r²SCAN run on CuNaCl₃ (Pnma) finished: stabilization energy of the best altermagnetic state over the best non-altermagnetic state = 2.1 meV per magnetic atom, average altermagnetic (AM) splitting of opposite-spin bands = 0.010 eV, max. AM spin splitting = 0.10 eV